DFT results

formula & space group & method & 1D u_rms(In) at 298 K (r2SCAN) [Å] \\
\hline
ZnIn2SnO6 & R3 & r2SCAN, harmonic & 0.0665 \\